Calculated properties

BaSr2Ti2O7 (I4/mmm) by r2SCAN meta-GGA -> field gradient Vzz (Ba) 3.94 ×10²¹ V/m², field gradient's asymmetry (Ba) 0.00, quadrupole coupling size (Ba) 22.5 MHz, highest NQR line (Ba) 11.3 MHz, field gradient Vzz (Sr) -4.97 ×10²¹ V/m², field gradient's asymmetry (Sr) 0.00